Simulation summary

Calculations on MoGeSi [I4mm] with DFT (r2SCAN) yield a conventional cell volume (Z = 2) of 85.50 Å³ and a volume per atom of 14.25 Å³.
Calculations on Mo4S3Se5 [Cm] with PBE+D3(BJ) yield a unit cell volume (24 atoms) of 451.6 Å³ and a volume per atom of 18.82 Å³.
With r2SCAN+rVV10, we obtain for ordered Cs0.5Li0.5Zn6Al [Amm2] a cell volume V (32 atoms) of 570.6 Å³.
With DFT (PBE), we obtain for MgMnS2 [P-4m2] a volume of the unit cell (Z = 1) of 87.82 Å³ and a volume per atom of 21.96 Å³.
With DFT (PBEsol), we obtain for CsHF [C2/m] a volume of the unit cell (12 atoms) of 274.0 Å³.
Calculations on Al5Cd [Pmma] with r2SCAN+SOC yield a cell volume (12 atoms) of 209.2 Å³.
With DFT (r2SCAN), we obtain for FePdNi [C2/m] a volume of the unit cell (12 atoms) of 151.7 Å³.
With optPBE-vdW, we obtain for ordered In0.5Al0.25Ga0.25P0.25As0.75 [Cm] a cell volume V of 415.6 Å³, a number of atoms in the cell of 16 and a volume per atom of 25.97 Å³.